We ran DFT (LDA) on Y$_2$NiGa (P4/mmm) and found that its lowest q = 0 optical phonon frequency ν$_{opt}$ (minus sign if imaginary) is 103.6 1/cm.